Computed values

DFT (r2SCAN) predicts that Sr6Au2O (space group P21/c) has a states at Fermi level with spin-orbit coupling of 0.62 per eV per atom.

DFT (r2SCAN) predicts that Ti₅Si₂As (space group I4/mcm) has an interband ε2 (0.5 eV) of 71, an interband ε2 (0.75 eV) of 35, an interband ε2 (1 eV) of 29, an interband ε2 (1.25 eV) of 23, an interband ε2 (1.5 eV) of 21 and an interband ε2 (2 eV) of 17.

r2SCAN+rVV10 gives C₆H₁₀Br₄FeN₂ (space group P2₁/m) an energy above hull of 163 meV/atom, a cohesive energy of 4.18 eV/atom and a density of 2.66 g/cm³.

DFT (r2SCAN) gives an isolated Al impurity in NiAs-type rhodium monotelluride (remark: it replaces Te) a heat of solution at saturation of 0.83 eV and a change of volume of -8.3 Å³ per solute atom.

DFT (r2SCAN) gives DyGa (space group Cmcm) a permittivity at 633 nm (ε1) of 2.5 and a permittivity at 633 nm (ε2) of 15.

DFT (LDA) predicts that Co₂AuIn (space group P4/mmm) has a formation energy of 0.13 eV per atom.

PBEsol+D3(BJ) predicts that ordered In₀.₅Al₀.₅P₀.₅Sb₀.₅ (space group Pmm2) (-1% biaxial strain in the (001) plane) has a calculated smallest direct gap of 0.315 eV.

r2SCAN+rVV10 predicts that germanium ditelluride (GeTe₂) (space group Fdd2) has an electrons per atom (filled shells, Ge 4s) of 1.4, a band centre from the valence band top (filled shells, Ge 4s) of -9.18 eV, an electrons per atom (filled shells, Ge 4p) of 2.5, an electrons per atom (filled shells, Te 5s) of 1.8, a band centre from the valence band top (filled shells, Te 5s) of -10.57 eV and an electrons per atom (filled shells, Te 5p) of 4.2.